r2SCAN+rVV10 gives tetragonal Bi<sub>4</sub>GaIn<sub>15</sub> in P4/mmm a λ at the reflectance dip of 610 nm and a reflectivity at the dip of 80 %.

r²SCAN gives cubic AuAgSrBa in F-43m a λ at the reflectance dip of 580 nm and a reflectivity at the dip of 26 %.

r²SCAN gives tetragonal Sn<sub>3</sub>GaPd<sub>4</sub>La<sub>2</sub> in P-4m2 a λ at the reflectance dip of 420 nm and a reflectivity at the dip of 31 %.

r²SCAN gives trigonal sodium yttrium copper phosphide (NaYCu2P2) in P-3m1, No. 164 a λ at the reflectance dip of 420 nm and a reflectivity at the dip of 31 %.

r²SCAN predicts that trigonal CrZrAs<sub>2</sub> in P-3m1 has a λ at the reflectance dip of 570 nm and a reflectivity at the dip of 39 %.

r²SCAN predicts that SrScZrPt2 in I-4m2 has a λ at the reflectance dip of 670 nm and a reflectivity at the dip of 41 %.

r²SCAN gives half-Heusler SnAuMg a λ at the reflectance dip of 560 nm and a reflectivity at the dip of 17 %.

r²SCAN gives hexagonal Ag<sub>3</sub>Ni<sub>2</sub>Sc<sub>3</sub> in P-62m a λ at the reflectance dip of 440 nm and a reflectivity at the dip of 45 %.

r²SCAN predicts that tetragonal Al<sub>5</sub>Ga<sub>3</sub>La<sub>2</sub> in P-4m2 has a λ at the reflectance dip of 500 nm and a reflectivity at the dip of 57 %.

r2SCAN+rVV10 predicts that TiNbSe4 in C2/m has a λ at the reflectance dip of 480 nm and a reflectivity at the dip of 23 %.

r²SCAN predicts that 6H perovskite Os<sub>2</sub>Ba<sub>3</sub>NaO<sub>9</sub> has a λ at the reflectance dip of 740 nm and a reflectivity at the dip of 13 %.

r²SCAN predicts that monoclinic La<sub>4</sub>CNCl<sub>2</sub> in P2/m has a λ at the reflectance dip of 510 nm and a reflectivity at the dip of 17 %.